I-Cu2WS4, 300 K by r²SCAN+rVV10 -> median speed of heat-carrying phonons along the lowest-κ direction 1.2 km s⁻¹, median lifetime of heat-carrying phonons along the direction of lowest thermal conductivity 43 ps
rhombohedral Al2B2P3Sb in R3m by r2SCAN -> cell volume per atom 18 A^3/atom
orthorhombic ZrTi2N4 in Cmcm, positive charge carriers (holes) by HSE06+SOC -> absolute Seebeck coefficient S(T = 900 K) at doping level N = 1e+18 cm⁻³ -7 μV/K, absolute Seebeck coefficient S(T = 900 K) at doping level N = 1e+19 cm⁻³ -4 μV/K, absolute Seebeck coefficient S(T = 900 K) at doping level N = 1e+20 cm⁻³ 18 μV/K, absolute Seebeck coefficient S(T = 900 K) at doping level N = 1e+21 cm⁻³ 83 μV/K
orthorhombic Ni3Cu2Ga(100) in Cmmm, film thickness 7.3 Å by PBEsol -> surface energy γ 2.1 J/m^2
cubic LiGdNiGe in F-43m by r2SCAN -> distance to the convex hull 79 meV atom⁻¹, atomization energy per atom 4.06 eV atom⁻¹, mass per unit volume 7.80 g cm⁻³
amorphous W57B31Nb12 by r2SCAN (remark: a learned potential made the glass) -> harmonic specific heat at 100 K 0.102 J/g·K, harmonic specific heat at 150 K 0.132 J/g·K, harmonic specific heat at 200 K 0.152 J/g·K, harmonic specific heat at 250 K 0.165 J/g·K, harmonic specific heat at 300 K 0.175 J/g·K, harmonic specific heat at 400 K 0.187 J/g·K
monoclinic Ca2HfZrSb4 in P2/m by PBEsol -> softest optical mode frequency at q = 0 (negative if unstable) 52.75 cm-1
tetragonal LaEuIr2B2N2 in P4mm by r2SCAN -> La 5d partial density of states at the Fermi level per eV per La atom 0.13, La 4f partial density of states at the Fermi level per eV per La atom 0.033, Eu 5d partial density of states at the Fermi level per eV per Eu atom 0.13, Eu 4f partial density of states at the Fermi level per eV per Eu atom 3.08, Ir 5d partial density of states at the Fermi level per eV per Ir atom 0.35, B 2p partial density of states at the Fermi level per eV per B atom 0.13
diamond (C), P–H complex (P_C–H_i) by HSE06 -> binding energy E_b for E_F at midgap (positive = bound) 0.88 eV, binding energy E_b for E_F at the CBM (positive = bound) 1.67 eV, binding energy E_b for neutral pair from neutral constituents (positive = bound) 3.05 eV
triclinic Ca3Mg2Fe(CO3)6 in P-1 by r²SCAN+U -> C11 196 GPa, C12 75.6 GPa, C13 77.0 GPa, C22 118 GPa, C23 57.5 GPa, C33 199 GPa
Cu4TiS4 in I-42m by r2SCAN -> NLO coefficient d_powder 91.6 pm/V, d_max for E(2ω) ∥ E(ω) 125 pm/V, Miller's ratio 0.170 pm/V
orthorhombic Ti5MnIr6 in Immm by r2SCAN -> magnetic moment per atom 0.0 μB per atom
Sc6MnIn2 in P-62m by r2SCAN -> interband ε_2 at 0.5 eV 34, interband ε_2 at 0.75 eV 32, interband ε_2 at 1 eV 29, interband ε_2 at 1.25 eV 21, interband ε_2 at 1.5 eV 19, interband ε_2 at 2 eV 12
tetragonal LiCoPdF6 in P4_2nm by r²SCAN+U -> m*_DOS (electrons) 4.8 m0, effective conduction band density of states (300 K) 2.6e+20 cm⁻³, energy of the next same-spin conduction band above the lowest conduction band 0.00 eV, m_h 5.6 m0, valence band DOS mass 16 m0, effective valence band density of states (300 K) 1.6e+21 cm⁻³
tetragonal CaAg4 in I4/m by r2SCAN -> main component V_zz of the EFG tensor at Ca -1.13 ×10²¹ V/m², electric field gradient asymmetry η at the calcium nucleus 0.00, Ca quadrupolar coupling magnitude 1.12 MHz, max. NQR freq. (Ca) 0.239 MHz, main component V_zz of the EFG tensor at Ag -3.95 ×10²¹ V/m², electric field gradient asymmetry η at the silver nucleus 0.37
trigonal NaTl3(SeO3)2 in P-3m1 by r2SCAN -> distance to the convex hull 18 meV atom⁻¹, atomization energy per atom 3.51 eV atom⁻¹, mass per unit volume 6.56 g cm⁻³, spin-orbit-corrected formation energy per atom -1.016 eV atom⁻¹